Simulation summary

r²SCAN+U gives TaCrO₅ (space group Pnma, #62) a main component Vzz of the EFG tensor at Cr of -5.47 ×10²¹ V/m², a η of the EFG at Cr of 0.03, a magnitude of the Cr quadrupole coupling constant of 19.9 MHz, a highest zero-field quadrupole resonance frequency of the Cr nuclei of 9.93 MHz, a main component Vzz of the EFG tensor at Ta of -4.24 ×10²¹ V/m² and a η of the EFG at Ta of 0.74. DFT-r2SCAN gives the (21-30) surface of 10H-ZnS (space group P63mc) (ending in Zn3S3 over Zn4S4) an occupied surface-state level above the bulk VBM of 0.87 eV and a scalar surface stress ½ Tr f (positive if tensile) of 0.1 N/m. DFT-r2SCAN predicts that Ni₂Ba₂Ge₂N (space group C2/m, #12) has a real dielectric function ε1(633 nm) of 0.16 and a dielectric loss factor ε″ at 633 nm wavelength of 9.8. DFT-r2SCAN predicts that Nb₂Ca₂O₇ (space group P1̄, #2) (300 K) has a single-grain lattice thermal conductivity κl (a axis, 100 nm grain) of 2.2 W/m-K, an intragrain lattice thermal conductivity along b for a grain size of 100 nm of 2.0 W/m-K and a lattice contribution to the thermal conductivity along c within one grain of size 100 nm of 2.1 W/m-K. DFT-r2SCAN gives antiperovskite Ca₃GeN a bulk modulus B0 of 60 GPa. DFT-r2SCAN gives Al₂Co₂LaB (space group P4/mmm, #123) an interband part of Im ε(ω) at a photon energy of 0.5 eV of 36, an interband part of Im ε(ω) at a photon energy of 0.75 eV of 28, an interband part of Im ε(ω) at a photon energy of 1 eV of 18, an interband part of Im ε(ω) at a photon energy of 1.25 eV of 20, an interband part of Im ε(ω) at a photon energy of 1.5 eV of 16 and an interband part of Im ε(ω) at a photon energy of 2 eV of 13. DFT-PBEsol predicts that Ba3NiGe2O8 (space group P-3m1) has a largest on-site spin moment of 1.599 μ_B. r²SCAN+rVV10 predicts that ordered Mg₀.₂₅Cd₀.₇₅Te (space group I4̄2m, #121) has a 1D u_rms(Mg) at 0 K of 0.064 Å, a 1D u_rms(Cd) at 0 K of 0.049 Å and a 1D u_rms(Te) at 0 K of 0.043 Å.